{"compound": "CaMg2Rh", "space_group": "Pnma", "method": "r²SCAN", "Ep,mid/Ep,max of the three principal plasma energies": 0.82, "integrated solar absorptance A_sol of an optically flat surface [%]": 35, "visible light transmittance of a film 10 nm thick [%]": 33, "−Re(ε)/Im(ε) at a wavelength of 633 nm": 0.49, "optical reflectivity at a wavelength of 633 nm [%]": 59, "difference in %R between polarizations (λ = 633 nm) [points]": 10}
{"compound": "Ba2VMoO6", "space_group": "Fm-3m", "method": "r²SCAN", "remark": "only rough, in a semimetal", "Ep,mid/Ep,max of the three principal plasma energies": 1}